DFT-r2SCAN gives Fe3Co5 (P4/mmm) a ratio of absorption cross-section to particle volume for a small sphere suspended in water at wavelengths of 400 to 700 nm of 14 μm²/μm³ and a ratio of absorption cross-section to particle volume for a small sphere suspended in water at wavelengths of 700 to 1350 nm of 6.3 μm²/μm³.
DFT-r2SCAN gives the 121Sb Mössbauer spectrum of Sr2Pd3ZnSb4 (P-4m2) an average isomer shift relative to InSb of 0.25 mm/s.
r2SCAN+rVV10 gives Rb2TeBr2Cl4 (I4/m) a ΔE_hull of 3 meV atom⁻¹, a cohesive energy of 2.81 eV atom⁻¹, a density of 3.58 g/cc and a DFT+SOC formation energy of -1.425 eV atom⁻¹.
DFT-HSE06 predicts that Sn2MoF8 (P-1) has a calculated E_g (direct) of 2.21 eV.
DFT-r2SCAN gives the Ag(Zn)–Na(Zn) pair in wurtzite zinc(II) oxide an acceptor ionization energy (−/0) of 0.19 eV and a double acceptor level (2−/−) above E_v of 1.11 eV.
DFT-r2SCAN gives Y3Ag2Zn2 (C2/m) a silver electric field gradient (V_zz) of 1.98 ×10²¹ V/m², an EFG asymmetry parameter η at the Ag site of 0.75, a zinc electric field gradient (V_zz) of 1.97 ×10²¹ V/m², an EFG asymmetry parameter η at the Zn site of 0.74, a magnitude of e²qQ/h at the Zn site of 5.80 MHz and a highest-frequency Zn NQR line of 1.60 MHz.
DFT-r2SCAN gives CeS (cerium monosulfide) (Fm-3m) an effective isotropic shear modulus μ of 45.0 GPa, a polycrystalline elastic modulus E of 113 GPa, a ν_iso of 0.254, a C11 of 200 GPa, a C12 of 14.9 GPa and a C13 of 14.9 GPa.
DFT-HSE06 gives Y7Ni2TeSe (Imm2) (-0.5% uniaxial strain along [001]) an average volume per atom of 26 Å^3/atom.
DFT-r2SCAN predicts that the (010) surface of Mg3CuGa3 (C2/m) has a surface energy per unit area of 0.9 J/m2.
r2SCAN+U predicts that trirutile iron tellurate has a hole effective mass in the ab plane of 1.8 m_0 and a hole effective mass along [001] of 2.4 m_0.
DFT-r2SCAN gives β1-K2ThF6 a compression modulus of 50 GPa.
DFT-r2SCAN predicts that the (100) face of V2Se (C2/m) (outermost layer Se, subsurface V) has a surface energy per unit area of 0.9 J/m2.